When La1 O4 Ta1 (No. 13) (600 K) is calculated with DFT-r2SCAN, the κph ∥ a is 3.5 W/(m·K), the lattice contribution to the b-axis thermal conductivity is 2.6 W/(m·K) and the κph ∥ c is 3.5 W/(m·K). When MnGeO (Imm2) (at 300 K) is calculated with DFT-r2SCAN (remark: metallic, and in good metals electrons carry most of the heat; the lattice part leaves out scattering by electrons, so may be too high), the κph ∥ a is 2.2 W/(m·K), the lattice contribution to the b-axis thermal conductivity is 4.3 W/(m·K) and the κph ∥ c is 1.1 W/(m·K).